{"formula": "tetragonal Cd4 Se5 Sn1", "sg": "I-4, No. 82", "xc": "SG4", "unit-cell volume (20 atoms) [Å³]": 597.7}
{"formula": "rhombohedral Ge3 Pb4 Sn1", "sg": "R3m, No. 160", "xc": "PET-MAD-S 1.6 (machine-learned potential)", "unit cell volume (hexagonal axes) [Å³]": 809.3, "number of atoms in the cell": 24, "volume per atom [Å³]": 33.72}
{"formula": "Sn2NCl", "sg": "R-3m", "xc": "DFT (PBE)", "unit cell volume (hexagonal axes, 12 atoms) [Å³]": 250.8, "volume per atom [Å³]": 20.90}
{"formula": "trigonal La2 O9 Sc2 Y2", "sg": "P3m1, No. 156", "xc": "MACE-MPA-0 (machine-learned potential)", "cell volume V (Z = 1) [Å³]": 209.0}
{"formula": "half-Heusler FeZrTe", "xc": "r2SCAN meta-GGA", "unit cell volume [Å³]": 222.1, "number of formula units Z": 4, "volume per atom [Å³]": 18.51}
{"formula": "trigonal Cd1 Cu2 S2", "sg": "P-3m1, No. 164", "xc": "r2SCAN+rVV10", "unit cell volume (Z = 1) [Å³]": 81.95}
{"formula": "Ba2PbWO6", "sg": "C2/m", "xc": "PET-OMAD-S+D3(BJ) (machine-learned potential)", "unit cell volume (Z = 2) [Å³]": 311.0}
{"formula": "orthorhombic Hg3 S6 Ta1 W2", "sg": "Amm2, No. 38", "xc": "r2SCAN+rVV10", "conventional cell volume (Z = 2) [Å³]": 487.2}
{"formula": "rhombohedral N2 W1 Zn1", "sg": "R3m, No. 160", "xc": "r2SCAN meta-GGA", "unit-cell volume (hexagonal axes, Z = 3) [Å³]": 118.6, "volume per atom [Å³]": 9.880}
{"formula": "AuSb2Te4", "sg": "R3m", "xc": "r2SCAN+rVV10", "cell volume (hexagonal axes) [Å³]": 625.2, "number of atoms in the cell": 21, "volume per atom [Å³]": 29.77}
{"formula": "Na2HOCl", "sg": "P4mm", "xc": "rVV10", "volume of the conventional unit cell [Å³]": 77.09, "number of atoms in the cell": 5, "volume per atom [Å³]": 15.42}
{"formula": "hexagonal C2 Si1 Ti1", "sg": "P63mc, No. 186", "xc": "vdW-DF-cx", "unit cell volume (Z = 2) [Å³]": 94.67, "volume per atom [Å³]": 11.83}
{"formula": "triclinic F6 Mn1 Rb1", "sg": "P-1, No. 2", "xc": "r2SCAN+U", "cell volume V [Å³]": 118.0, "number of formula units Z": 1, "volume per atom [Å³]": 14.75}
{"formula": "Ti2PdCoZn2In2", "sg": "P-4m2", "xc": "HSE06 hybrid DFT", "cell volume [Å³]": 124.4, "number of atoms in the cell": 8}
{"formula": "monoclinic Ba2 O6 Pb1 Sn1", "sg": "C2/m, No. 12", "xc": "HSEsol", "unit-cell volume [Å³]": 287.8, "number of formula units Z": 2}
{"formula": "cubic Ba2 Ir1 Se6 Zn1", "sg": "Fm-3m, No. 225", "xc": "MACE-MPA-0 (machine-learned potential)", "unit cell volume (Z = 4) [Å³]": 1061}
{"formula": "aluminum arsenide (AlAs)", "xc": "SCAN", "volume of the unit cell [Å³]": 182.3, "number of atoms in the cell": 8, "volume per atom [Å³]": 22.78}
{"formula": "Sn2Ta2O7", "sg": "Fd-3m", "xc": "rVV10", "unit cell volume (88 atoms) [Å³]": 1246}
{"formula": "monoclinic H1 O5 Rb5 Si1", "sg": "C2/m, No. 12", "xc": "r2SCAN meta-GGA", "unit cell volume [Å³]": 912.5, "number of atoms in the cell": 48}
{"formula": "monoclinic Ba6 O18 Pb2 Sn1 Ti3", "sg": "Cm, No. 8", "xc": "r2SCAN meta-GGA", "unit cell volume (60 atoms) [Å³]": 844.2}
{"formula": "hexagonal C2 Ga1 Pb1 Zr4", "sg": "P-6m2, No. 187", "xc": "r2SCAN meta-GGA", "volume of the conventional unit cell [Å³]": 142.5, "number of formula units Z": 1}
{"formula": "InAlP2", "sg": "I-42d", "xc": "PET-MAD-S 1.6 (machine-learned potential)", "conventional cell volume [Å³]": 366.9, "number of formula units Z": 4}
{"formula": "gallium arsenide (GaAs)", "xc": "Tersoff (force field)", "unit cell volume (8 atoms) [Å³]": 180.6}
{"formula": "orthorhombic arsenic triselenide (As2Se3)", "sg": "P21212, No. 18", "xc": "r2SCAN+D4", "unit-cell volume (10 atoms) [Å³]": 287.4, "volume per atom [Å³]": 28.74}
{"formula": "tetragonal Ag1 F1 Sr1 Te1", "sg": "P4/nmm, No. 129", "xc": "DFT (PBEsol)", "unit cell volume [Å³]": 174.8, "number of formula units Z": 2}
{"formula": "orthorhombic Au1 Cs1 P1 Rb1", "sg": "Ama2, No. 40", "xc": "r2SCAN meta-GGA", "cell volume [Å³]": 534.7, "number of atoms in the cell": 16}
{"formula": "orthorhombic Ag1 Cu1 Ir4", "sg": "Amm2, No. 38", "xc": "HSE06 hybrid DFT", "conventional cell volume [Å³]": 170.3, "number of atoms in the cell": 12}
{"formula": "tetragonal In2 Mg1 O6 Si1", "sg": "I4/m, No. 87", "xc": "MACE-MPA-0 (machine-learned potential)", "unit cell volume (Z = 2) [Å³]": 209.4}
{"formula": "tetragonal Be4 Na1 P3", "sg": "P4/mmm, No. 123", "xc": "r2SCAN+rVV10", "unit cell volume (Z = 1) [Å³]": 116.6}
{"formula": "NbW4", "sg": "I4/m", "xc": "SG4", "cell volume V [Å³]": 160.4, "number of formula units Z": 2}
{"formula": "SnGeSi", "sg": "P-3m1", "xc": "MACE-MPA-0 (machine-learned potential)", "unit cell volume (6 atoms) [Å³]": 155.5, "volume per atom [Å³]": 25.92}
{"formula": "trigonal Co1 Cu2 Pd3 Sn6", "sg": "P-3m1, No. 164", "xc": "DFT-LDA", "volume of the unit cell (Z = 1) [Å³]": 218.6}